{"formula": "monoclinic La4SrSe5", "sg": "#12", "xc": "r2SCAN+rVV10", "unit cell volume (Z = 2) [Å³]": 568.8}
{"formula": "tetragonal NiSr2SeO6", "sg": "#87", "xc": "SevenNet-0+D3(BJ) (machine-learned potential)", "remark": "not the ground state", "unit cell volume (20 atoms) [Å³]": 235.0}
{"formula": "CdHgSe2", "sg": "P4/mmm", "xc": "DFT (PBEsol)", "unit cell volume [Å³]": 90.20, "number of formula units Z": 1}
{"formula": "rhombohedral GaZr2C", "sg": "#166", "xc": "DFT (r2SCAN)", "unit cell volume (hexagonal axes) [Å³]": 202.3, "number of atoms in the cell": 12}
{"formula": "tetragonal SnNb", "sg": "#139", "xc": "rVV10", "unit cell volume (Z = 4) [Å³]": 188.4, "volume per atom [Å³]": 23.55}
{"formula": "half-Heusler IrTiSb", "xc": "AM05", "unit cell volume [Å³]": 226.8, "number of formula units Z": 4}
{"formula": "TaNF", "sg": "I4/mmm", "xc": "DFT (r2SCAN)", "unit cell volume [Å³]": 324.5, "number of formula units Z": 8}
{"formula": "cubic SnKCsCl6", "sg": "#216", "xc": "DFT (PBE)", "unit cell volume (36 atoms) [Å³]": 1155}